Calculated properties

## beta-gallium sesquioxide [C2/m, No. 12], Fe_Ga-Hf_Ga pair
HSE06 hybrid DFT results
pair binding energy (Fe_Ga (q = 0) + Hf_Ga (q = +1) -> (Fe_Ga-Hf_Ga) (q = +1), energy cost of separating the pair): 0.05 eV
pair binding energy (Fe_Ga (q = -1) + Hf_Ga (q = +1) -> (Fe_Ga-Hf_Ga) (q = 0), energy cost of separating the pair): 0.62 eV

## wurtzite gallium mononitride, Mn_Ga-V_N pair
r2SCAN meta-GGA results
pair binding energy (Mn_Ga (q = +2) + V_N (q = +1) -> (Mn_Ga-V_N) (q = +3), energy cost of separating the pair): -0.65 eV
pair binding energy (Mn_Ga (q = +1) + V_N (q = +1) -> (Mn_Ga-V_N) (q = +2), energy cost of separating the pair): -0.13 eV
pair binding energy (Mn_Ga (q = 0) + V_N (q = +1) -> (Mn_Ga-V_N) (q = +1), energy cost of separating the pair): 0.53 eV
pair binding energy (Mn_Ga (q = -1) + V_N (q = +1) -> (Mn_Ga-V_N) (q = 0), energy cost of separating the pair): 1.35 eV
pair binding energy (Mn_Ga (q = -1) + V_N (q = 0) -> (Mn_Ga-V_N) (q = -1), energy cost of separating the pair): 1.46 eV

## 2H-tungsten(IV) selenide, Ta_W-V_W pair
r2SCAN meta-GGA results
pair binding energy (Ta_W (q = -1) + V_W (q = 0) -> (Ta_W-V_W) (q = -1), energy cost of separating the pair): 0.27 eV
pair binding energy (Ta_W (q = -1) + V_W (q = -1) -> (Ta_W-V_W) (q = -2), energy cost of separating the pair): -0.09 eV

## monoclinic zirconium(IV) oxide [P2_1/c, No. 14], Sr_Zr-Ti_Zr pair
HSE06 hybrid DFT results
pair binding energy (Sr_Zr (q = -2) + Ti_Zr (q = 0) -> (Sr_Zr-Ti_Zr) (q = -2), energy cost of separating the pair): 0.51 eV
pair binding energy (Sr_Zr (q = -2) + Ti_Zr (q = -1) -> (Sr_Zr-Ti_Zr) (q = -3), energy cost of separating the pair): -0.13 eV

## ordered Hf0.5Zr0.5O2 [Pc, No. 7], Al_Zr-Ga_Hf pair, alloy with ordered site occupancy
HSE06 hybrid DFT results
remark: the host may rearrange around Al_Zr–Ga_Hf(0)
pair binding energy (neutral pair from neutral constituents, energy cost of separating the pair): 1.05 eV

## zinc-blende Si0.5Ge0.5, P_Ge-Sb_Si pair, alloy with ordered site occupancy
HSE06 hybrid DFT results
remark: P_Ge–Sb_Si(+2) can rearrange into a lower defect
pair binding energy (P_Ge (q = +1) + Sb_Si (q = +1) -> (P_Ge-Sb_Si) (q = +2), energy cost of separating the pair): -0.53 eV

## zincite (zinc monoxide), V_Zn-V_Zn pair
PBE0 results
remark: the host may rearrange around v_Zn–v_Zn(-1)
pair binding energy (V_Zn (q = -1) + V_Zn (q = 0) -> (V_Zn-V_Zn) (q = -1), energy cost of separating the pair): 1.42 eV

## α-quartz silicon(IV) oxide, Zr_Si-V_Si pair
r2SCAN meta-GGA results
remark: Zr_Si–v_Si(-2) can rearrange into a lower defect; Zr_Si–v_Si(-2) may not be converged; Zr_Si–v_Si can rearrange into a lower defect; the host may rearrange around v_Si(-2)
pair binding energy (Zr_Si (q = 0) + V_Si (q = -2) -> (Zr_Si-V_Si) (q = -2), energy cost of separating the pair): 2.57 eV

## diamond cubic elemental silicon [Fd-3m, No. 227], C_Si-C_Si pair
HSE06 hybrid DFT results
pair binding energy (C_Si (q = 0) + C_Si (q = 0) -> (C_Si-C_Si) (q = 0), energy cost of separating the pair): -1.51 eV
pair binding energy (C_Si (q = 0) + C_Si (q = 0) + e⁻ -> (C_Si-C_Si) (q = -1), energy cost of separating the pair): -0.91 eV
pair binding energy (C_Si (q = 0) + C_Si (q = 0) + 2 e⁻ -> (C_Si-C_Si) (q = -2), energy cost of separating the pair): -0.71 eV

## CuAu-I ordered In0.5Ga0.5As, S_As-H_i pair, alloy with ordered site occupancy
HSE06 hybrid DFT results
pair binding energy (Fermi level at the valence band maximum, energy cost of separating the pair): -0.32 eV
pair binding energy (Fermi level in the middle of the gap, energy cost of separating the pair): -0.24 eV
pair binding energy (Fermi level at the conduction band minimum, energy cost of separating the pair): 0.38 eV
pair binding energy (neutral pair from neutral constituents, energy cost of separating the pair): 0.38 eV

## monoclinic HfO2 [P21/c], N on O's site next to interstitial H
HSE06 hybrid DFT results
remark: the host may rearrange around N_O–H_i(+6); N_O–H_i(+6) may not be converged; N_O(+5) may not be converged
pair binding energy (N_O (q = +5) + H_i (q = +1) -> (N_O-H_i) (q = +6), energy cost of separating the pair): -0.85 eV

## cubic Y2O3 [Ia-3], Ge on Y's site next to a vacancy of Y
HSE06 hybrid DFT results
remark: Ge_Y–v_Y(+2) can rearrange into a lower defect; the host may rearrange around Ge_Y–v_Y(+2); a lower state of Ge_Y–v_Y(+2) may be missing; the host may rearrange around v_Y(+1)
pair binding energy (Ge_Y (q = +1) + V_Y (q = +1) -> (Ge_Y-V_Y) (q = +2), energy cost of separating the pair): 0.94 eV